r²SCAN+rVV10 run on Sc₁₀Ge₃Te₃ (P-62m, #189) finished: net magnetic moment = 3.08 μB/formula unit